First-principles data

- Y2CaS4 [#62], Ca-on-Y antisite, site 4c at 0.39 0.25 0.92: r2SCAN with HSE06 band edges (remark: further charges may be stable) zero-phonon line for electron capture in charge state 0 2.16 eV, Franck–Condon relaxation energy on electron trapping by the 0 charge state 0.68 eV, average phonon energy ⟨ħω⟩ for electron trapping at a defect of charge 0 31 meV, lower bound on the Huang–Rhys factor S for electron capture in charge state 0 21.8, classical energy barrier to non-radiative electron capture by the defect in charge state 0 0.80 eV, luminescence band maximum for radiative capture of an electron by the defect with charge 0 1.48 eV